Calculated properties

Crystal & Symmetry & System & Functional & Remark & Result \\
\hline
cubic intermetallic Nb$_6$RhAu(201) slab & Pm$\bar{3}$ & - & DFT-r2SCAN & - & work function 4.06 eV \\
Fe3Co3Ga2 & Pmmm & - & DFT-r2SCAN & - & bulk modulus 174 GPa \\
rhombohedral potassium lanthanum sulfide & R$\bar{3}$m & - & r2SCAN+rVV10 & - & hole mass (in the ab plane) 1.4 m_e; hole mass (along c) 4.0 m_e \\
laitakarite (Bi4Se3) & R-3m & -1.5% uniaxial strain along [1-100] & MACE-MPA-0+D3(BJ) (machine-learned potential) & - & lowest optical phonon at the zone centre (negative if imaginary) 34.24 cm⁻¹ \\
trigonal SrGeSeO$_6$ & P312 & - & DFT-r2SCAN & - & rms displacement at 298 K (Sr, c) 0.070 Å; rms displacement at 298 K (Sr, perpendicular to c) 0.089 Å; rms displacement at 298 K (Ge, c) 0.076 Å; rms displacement at 298 K (Ge, perpendicular to c) 0.058 Å; rms displacement at 298 K (Se, c) 0.069 Å; rms displacement at 298 K (Se, perpendicular to c) 0.055 Å \\
monoclinic HgCd(OH)$_2$F$_2$ & P2$_1$ & - & HSE06+D3 & - & calculated band gap 2.69 eV \\
TlHSO4 & P21/m & - & DFT-r2SCAN & - & electrons per atom (filled shells, Tl 6s) 1.9; band centre from the valence band top (filled shells, Tl 6s) -1.88 eV; electrons per atom (filled shells, Tl 6p) 0.4; band centre from the valence band top (filled shells, Tl 6p) -3.62 eV; electrons per atom (filled shells, H 1s) 0.4; band centre from the valence band top (filled shells, H 1s) -8.60 eV \\
monoclinic yttrium copper fluoride (YCuF$_5$) & C2/c & - & DFT-r2SCAN & - & formation energy -3.29 eV/atom \\
monoclinic barium palladium phosphide (Ba$_3$Pd$_4$P$_4$) & C2/m & - & DFT-r2SCAN & - & bulk modulus 75 GPa \\
tetragonal zirconium gold germanide (ZrAuGe$_2$) & I4/mmm & - & DFT-r2SCAN & - & volume 18.1 Å³/atom \\
tetragonal intermetallic TiCu$_2$ & P4/nmm & - & LDA (VWN) & - & density of states within about 0.2 eV of the Fermi level 0.510 states/eV per atom \\
cubic thorium technetium carbide (ThTc$_3$C) & Pm$\bar{3}$m & (211) facet & r2SCAN+rVV10 & - & surface energy 2.54 J/m2 \\
trigonal Ca$_7$GeRu$_{16}$O$_{48}$(0001) slab & P31m & - & DFT-r2SCAN & may be polar & surface energy 0.85 J/m2 \\
ZnIn2GeN4 & I-42m & - & the RPA on formation and cohesion (on r2SCAN's orbitals) & - & cohesive energy by the RPA 3.76 eV per atom \\
LaGa$_2$(0001)/BaBr$_2$(001) & - & - & r2SCAN+rVV10 & this method failed a lab check: work of separation & work of separation 0.606 J/m² \\
triclinic AgGeF$_6$ & P$\bar{1}$ & - & DFT-r2SCAN & - & bulk over shear modulus 1.72; longitudinal sound speed 3.34 km/s; transverse sound speed 1.91 km/s; mean sound speed 2.12 km/s; Debye temperature 269 K; minimum lattice thermal conductivity 0.72 W/(m K) \\
rhombohedral intermetallic CsAu$_2$In$_3$ & R$\bar{3}$m & spin-orbit: if heavy & the Boltzmann equation for a metal (r2SCAN, scaled by Ziman's formula, with PBEsol's spin-orbit correction) & - & phonon-limited resistivity at 77 K by Ziman's formula in r2SCAN, with any correction for spin-orbit coupling 6.40 μΩ cm \\
La2NiSi2 & C2/m & - & DFT-r2SCAN & - & colour CIELAB (L*) 73; colour CIELAB (a*) 1; colour CIELAB (b*) 1; colour CIELAB (C*) 1 \\
tetragonal intermetallic Ca$_2$IrAu & P4/mmm & - & DFT-r2SCAN & - & colour CIELAB (L*) 83; colour CIELAB (a*) 3; colour CIELAB (b*) 6; colour CIELAB (C*) 7 \\
Cu2ZnGeTe3S & Cm & V on Zn's site, in the growth that favours it most & r2SCAN+rVV10 with HSE06 band edges & - & formation energy with Fermi level at valence band top (charge +1) 0.94 eV; formation energy with Fermi level at valence band top (charge 0) 1.21 eV; formation energy with Fermi level at valence band top (charge -1) 2.22 eV \\
monoclinic Sr$_2$Co(CO$_3$)F$_5$ & P2$_1$/c & - & DFT-HSE06 & - & calculated least direct gap 4.64 eV; calculated band gap with spin-orbit coupling 4.61 eV \\
tetragonal Cd$_5$OSe$_4$ & I$\bar{4}$m2 & - & DFT-PBEsol & - & lowest optical phonon at the zone centre (negative if imaginary) 28.71 cm⁻¹ \\
monoclinic intermetallic SrCu$_2$In$_5$ & C2/m & - & MACE-MPA-0 (machine-learned potential) & - & lowest optical phonon at the zone centre (negative if imaginary) 46.80 cm⁻¹ \\
trigonal hafnium copper phosphide (HfCu$_2$P$_2$) & P$\bar{3}$m1 & hole carriers & r2SCAN + SOC & The undoped crystal's own electrons and holes change the coefficient by 10 μV/K or more up to 10²¹ per cm³ at 300 K, up to 10²¹ at 600 K and up to 10²¹ at 900 K, and the second set's often at heavier doping and lower temperature too. Those values, of which some even have their sign reversed, hang on the overlap, and on giving electrons and holes the same relaxation time. r2SCAN can close a real gap & Seebeck coefficient at 900 K (doping 1e+18 per cm³) -4 μV/K; Seebeck coefficient at 900 K (doping 1e+19 per cm³) -4 μV/K; Seebeck coefficient at 900 K (doping 1e+20 per cm³) -2 μV/K; Seebeck coefficient at 900 K (doping 1e+21 per cm³) 14 μV/K \\
α-BeI2 & Ibam & F on I's site & r2SCAN+rVV10 with HSE06 band edges & - & transition level above valence band (0/-2) 4.37 eV; transition level below conduction band (0/-2) 0.41 eV \\
Hg2InAlI4 & P1 & +2.25% biaxial strain in the (001) plane & DFT-PBEsol & - & lowest optical phonon at the zone centre (negative if imaginary) 10.25 cm⁻¹ \\
triclinic C$_{12}$H$_{28}$N$_6$NiS$_2$ & P$\bar{1}$ & - & r2SCAN+rVV10 shifted to the HSE06 gap & - & onset of direct absorption at 1 per μm 4.89 eV; calculated onset above band gap 0.31 eV; onset of direct absorption at 10 per μm 6.08 eV; direct absorption at 589 nm 0.00 per μm; efficiency of an ideal solar cell 0.5 μm thick by direct absorption 0.0 % \\
ZrNbGeC & P-3m1 & - & DFT-r2SCAN & - & states at the Fermi level 0.36 per eV per atom \\
monoclinic barium indium oxide (Ba$_6$In$_2$O) & P2$_1$/c & - & DFT-r2SCAN & - & mean Bader charge (Ba) 1.01 e; mean Bader charge (In) -2.12 e; mean Bader charge (O) -1.49 e \\
cubic cobalt palladium oxide (Co$_2$Pd$_2$O$_7$) & Fd$\bar{3}$m & 600 K & r2SCAN+U & - & median free path (heat carriers) 12 nm; median speed (heat carriers) 3.7 km/s; median lifetime (heat carriers) 2.9 ps \\
monoclinic titanium manganese phosphide (TiMn$_2$P$_{12}$) & C2/c & - & DFT-r2SCAN & - & bulk over shear modulus 1.17; longitudinal sound speed 8.33 km/s; transverse sound speed 5.27 km/s; mean sound speed 5.80 km/s; Debye temperature 701 K; minimum lattice thermal conductivity 1.7 W/(m K) \\
monoclinic calcium zinc silicide (Ca$_2$ZnSi) & P2$_1$/m & - & DFT-r2SCAN & - & plasmonic quality −ε1/ε2 at 633 nm 0.13; sunlight absorbed by an opaque piece 47 %; daylight through a 10 nm film 29 %; width of hyperbolic range 0.00 eV; mean interband ε2 from 800 to 2500 nm 21 \\